Computed values

Al1 Ga4 Rh1 (I4/mcm, tetragonal) by DFT (r2SCAN) => phonon energy below which half of the resistivity at 77 K lies 12 meV
Ga2 Li1 Pt1 (Fm-3m, cubic) by DFT (r2SCAN) => phonon energy below which half of the resistivity at 77 K lies 7.7 meV
yttrium tetraboride (P4/mbm, tetragonal) by DFT (r2SCAN) => phonon energy below which half of the resistivity at 77 K lies 18 meV
lanthanum tritelluride (Cmcm, orthorhombic) by PBEsol + SOC => phonon energy below which half of the resistivity at 77 K lies 9.6 meV